Within DFT (r2SCAN), Mn₇Ba₂F₁₈ (space group P1̄, no. 2) (remark: another spin order may be lower) is found to have a magnetic moment of 5.00 μB per formula unit.
LuCsS₂ (space group I4̄2d, no. 122) was studied in hybrid DFT (HSE06), where its total spin moment equals 0.00 μB/formula unit.
Within DFT (r2SCAN), InAuLu₂ (space group Fm3̄m, no. 225) is found to have a total spin moment per formula unit of 0.00 μB.
Ag₂GeS₃ (space group Cmc2₁, no. 36) was studied in DFT (r2SCAN), where its magnetic moment per formula unit equals 0.00 μB.
Within r2SCAN+rVV10, CrScLiF₆ (space group P2/c, no. 13) is found to have a magnetic moment per formula unit of 0.00 μB.
Within AM05, CrTiN₂ (space group P4/mmm, no. 123) (remark: other calculations of this phase find no net moment) is found to have a total spin moment per formula unit of 2.50 μB.
AlCdSbSe (space group Pmn2₁, no. 31) was studied in r2SCAN+rVV10, where its magnetic moment equals 0.00 μB/formula unit.
Sc₇Sb₂Te₂ (space group Imm2, no. 44) was studied in DFT (r2SCAN), where its net magnetic moment equals 0.00 μB/formula unit.
Within DFT (r2SCAN), PbRb₂O₂ (space group P1̄, no. 2) is found to have a total magnetic moment of 0.00 μB/formula unit.
Within DFT (PBEsol), FePtSb (space group P-62m) (remark: another spin order may be lower) is found to have a net magnetic moment of 2.66 μB per formula unit.
Within hybrid DFT (HSE06), BiGeSbO₆ (space group P312, no. 149) is found to have a total spin moment per formula unit of 0.00 μB.
Am₂NpO₆ (space group P3̄m1, no. 164) was studied in r2SCAN+U, where its total magnetic moment per formula unit equals 13.00 μB.
Within MS-B86bl, MoTiReS₆ (space group P3m1, no. 156) (remark: another spin order may be lower) is found to have a total spin moment of 0.54 μB/formula unit.
Within DFT (PBE), Ni₂SeO (space group P4/mmm, no. 123) (remark: doubtful; another spin order may be lower) is found to have a net magnetic moment of 1.25 μB per formula unit.
Within BEEF-vdW, L12 Rh₃Ta is found to have a magnetic moment of 0.00 μB/formula unit.
Within r2SCAN+D4, La₄O₄Te (space group I4/mmm, no. 139) is found to have a magnetic moment of 0.00 μB per formula unit.